Computed values

r2SCAN+rVV10 run on half-Heusler LiCdSb finished: rms displacement along one axis at 298 K (Li) = 0.161 Å, rms displacement along one axis at 298 K (Cd) = 0.126 Å, rms displacement along one axis at 298 K (Sb) = 0.108 Å
r2SCAN+rVV10 run on Al1 Br4 Cu1 (P-42c) finished: rms displacement along one axis at 298 K (Cu) = 0.182 Å, rms displacement along one axis at 298 K (Al) = 0.139 Å, rms displacement along one axis at 298 K (Br) = 0.161 Å
r2SCAN+U run on Ca2 Mn1 O6 Sb1 (P21/m) finished: rms displacement along one axis at 298 K (Ca) = 0.083 Å, rms displacement along one axis at 298 K (Mn) = 0.064 Å, rms displacement along one axis at 298 K (Sb) = 0.053 Å, rms displacement along one axis at 298 K (O) = 0.082 Å
r²SCAN run on Pt1 Sn1 Zr1 (F-43m) finished: rms displacement along one axis at 298 K (Zr) = 0.062 Å, rms displacement along one axis at 298 K (Pt) = 0.064 Å, rms displacement along one axis at 298 K (Sn) = 0.066 Å